La₂RhPtP₂(11-20) surface in P-6m2, #187, 4.1 Å film by r²SCAN → mean nearest-neighbor separation 2.501 Å, z_max − z_min of the slab's atomic positions 2.446 Å, closest atom–atom distance 2.263 Å
SrPdSb₂O₆ in R3, #146, on the lattice of SrPdBi2O6 by r²SCAN → mean nearest-neighbor separation 2.061 Å, average of the 6 shortest interatomic distances from the Sb site 2.379 Å
SrRuO₄F in C2/m, #12, on the lattice of CaRuO4F by PBEsol → mean nearest-neighbor separation 1.871 Å, average of the 6 shortest interatomic distances from the Sr site 2.415 Å
CoB(110) surface in Pnma, #62, 6.5 Å film by PBEsol → mean nearest-neighbor separation 1.910 Å, z_max − z_min of the slab's atomic positions 5.722 Å, closest atom–atom distance 1.761 Å
Ba₂MgBi₂(110) surface in Cmc2₁, #36, 9.6 Å film by HSE06 → mean nearest-neighbor separation 3.090 Å, z_max − z_min of the slab's atomic positions 9.198 Å, closest atom–atom distance 2.857 Å
AlSnTe₃ in P-31m, #162, +2% biaxial strain in the (0001) plane, other dimensions held by r2SCAN+rVV10 → mean nearest-neighbor separation 2.796 Å, minimum first-shell distance around Te 2.791 Å, distance from tellurium to the furthest atom in its first coordination sphere 2.874 Å
OsSbTe(001) surface in P2₁/c, #14, 9.2 Å film by r²SCAN → mean nearest-neighbor separation 2.564 Å, z_max − z_min of the slab's atomic positions 7.212 Å, closest atom–atom distance 2.512 Å
trigonal BaSi2 in P-3m1, -2.4% uniaxial strain along [11-20], other dimensions held by r²SCAN → mean nearest-neighbor separation 2.697 Å, minimum first-shell distance around Ba 3.285 Å, distance from barium to the furthest atom in its first coordination sphere 3.321 Å
MnCo₃ in R-3m, #166, on the lattice of RuCo3 by r²SCAN → mean nearest-neighbor separation 2.521 Å, average of the 12 shortest interatomic distances from the Mn site 2.585 Å
RuRh₃Co₂(11-20) surface in P3m1, #156, 4.0 Å film by r²SCAN → mean nearest-neighbor separation 2.464 Å, z_max − z_min of the slab's atomic positions 2.642 Å, closest atom–atom distance 2.283 Å
MgSi₂ in R-3m, #166, on the lattice of MgGe2 by PBEsol → mean nearest-neighbor separation 2.601 Å, average of the 7 shortest interatomic distances from the Si site 2.714 Å
Mo₃Ru₃AgAl in Pmm2, #25, +1.5% shear strain between [010] and [001] by r²SCAN → mean nearest-neighbor separation 2.457 Å, minimum first-shell distance around Al 2.612 Å, distance from aluminum to the furthest atom in its first coordination sphere 2.840 Å